Simulation summary

With r2SCAN meta-GGA, we obtain for GaPt9Ti2 [P4/mmm] an electrons per atom (filled shells, Ti 3d) of 2.7, a band centre from the Fermi level (filled shells, Ti 3d) of -3.27 eV, an electrons per atom (filled shells, Pt 5d) of 8.9, a band centre from the Fermi level (filled shells, Pt 5d) of -3.82 eV, an electrons per atom (filled shells, Ga 4s) of 1.3 and a band centre from the Fermi level (filled shells, Ga 4s) of -7.07 eV.
Calculations on Cu2LiSbS4 [I-42m] with r2SCAN meta-GGA yield a mean phonon frequency (Li) of 328 cm-1, a mean phonon frequency (Cu) of 111 cm-1, a mean phonon frequency (Sb) of 148 cm-1 and a mean phonon frequency (S) of 242 cm-1.
Calculations on PaCe2K3Te6 [C2/m] with r²SCAN+rVV10 yield a calculated whole band gap of the insulating spin of 2.06 eV.
With r2SCAN meta-GGA, we obtain for Sc7As2Te2 [Imm2] an elastic constant (C44) of 33.4 GPa, an elastic constant (C55) of 60.6 GPa and an elastic constant (C66) of 59.8 GPa.